Simulation summary

Within r2SCAN with HSE06 band edges, an Al_Ge center in Ba2 Ge2 Mg1 O7 (P4̄2₁m, No. 113) is found to have a number of unpaired electrons in the +1 charge state of 0.00, a number of unpaired electrons in the 0 charge state of 1 and a number of unpaired electrons in the -1 charge state of 0.00.

Within DFT-r2SCAN, Bi1 Ir1 Ti6 (Pm3̄, No. 200) is found to have a min. optical phonon freq. at Γ (imag. as negative) of 96.60 cm⁻¹.

Within DFT-r2SCAN, Be2 Cu1 Pt3 (P4/mmm, No. 123) is found to have a Vzz at the Cu nucleus of 0.89 ×10²¹ V/m², a copper electric field gradient (EFG) asymmetry parameter of 0.00, a magnitude of e²qQ/h at the Cu site of 4.74 MHz, a highest nuclear quadrupole resonance frequency of copper of 2.37 MHz and a Vzz at the Be nucleus of -0.03 ×10²¹ V/m².

A Cᵢ⁰ center in Ga1 Nb6 Pd1 (Pm3̄, No. 200) (32-atom cell, from the pure elements) was studied in MACE-MPA-0 (machine-learned potential), where its defect formation energy equals 0.99 eV.

In3 Pd4 Ti2 (C2/m, No. 12) was studied in DFT-r2SCAN, where its B/G ratio equals 4.39, its longitudinal sound velocity vL equals 4.16 km s⁻¹, its shear wave velocity equals 1.74 km s⁻¹, its mean sound velocity vm equals 1.97 km s⁻¹, its ΘD equals 226 K and its minimum lattice thermal conductivity equals 0.64 W m-1 K-1.

Within DFT-r2SCAN, As1 C2 Ta4 Zn1 (P6̄m2, No. 187) is found to have an ωp of 3.63 eV, a Fermi velocity vF (rms) of 4.54 ×10⁵ m/s, an electrical resistivity times electron MFP of 18.2 ×10⁻¹⁶ Ω m², a min. plasma freq. of 3.55 eV, a max. plasma freq. of 3.67 eV and a ρλ product along the best axis of 18.0 ×10⁻¹⁶ Ω m².

Within DFT-r2SCAN, AgGa5 (P4/mmm) is found to have a Fermi-level density of states of 0.37 per eV per atom.

Within r2SCAN+rVV10, C4H9O3ReS (P212121) is found to have a nearest-neighbour H–C distance of 1.09 Å, a nearest-neighbour C–O distance of 1.45 Å, a nearest-neighbour Re–O distance of 1.70 Å and a nearest-neighbour C–S distance of 1.82 Å.

Within r2SCAN+rVV10, epsilon-Zn(OH)₂(012) is found to have a surface formation energy of 0.78 J m⁻².

Within DFT-r2SCAN, La1 O4 Ta1 (C2/c, No. 15) is found to have a density-of-states mass of conduction electrons of 2.7 m0, an electron effective density of states (Nc) at 300 K of 1.1e+20 cm^-3, an energy separation between the two lowest conduction bands of 0.04 eV, a hole effective mass mp* of 2.4 m0, a density-of-states mass md* for holes of 3.5 m0 and an effective density of states for holes at T = 300 K of 1.7e+20 cm^-3.

Fe4 Mg1 O16 P4 (P1, No. 1) was studied in DFT-HSE06, where its calculated band-gap energy equals 1.97 eV.

Within DFT-PBEsol, Ge1 Ni1 Ta1 (Pnma, No. 62) is found to have a volume per atom of 13.9 A^3/atom.

Within DFT-r2SCAN, As3 Cd4 Na1 (R3̄m, No. 166) is found to have a modulus of elasticity in shear of 21.0 GPa, a Young's modulus of elasticity of 53.7 GPa, a Poisson's ratio of 0.28, a crystallographic density Dx of 5.90 g/cm^3, an inverse volume compressibility of 38.1 GPa and a universal anisotropy factor AU of 0.50.

Mg3 N4 Sn1 Sr1 (I4₁/a, No. 88) was studied in r2SCAN shifted to the HSE06 gap, where its calculated absorption threshold measured from the band-gap energy equals 0.03 eV, its direct absorption onset at α = 10 μm⁻¹ equals 3.47 eV, its absorption coefficient at 589 nm from direct transitions equals 0.00 per μm and its theoretical maximum power conversion efficiency of a 0.5 μm thick solar cell from direct absorption equals 10.4 %.

Within DFT-r2SCAN, CaIrInSn (Cmc21) (at 2 GPa) is found to have a Debye temperature ΘD from the average sound velocity of 261.7 K.

Br6 Cs3 Np1 (P2₁/c, No. 14) was studied in r2SCAN+U, where its nearest-neighbour Np–Br distance equals 2.90 Å and its nearest-neighbour Cs–Br distance equals 3.53 Å.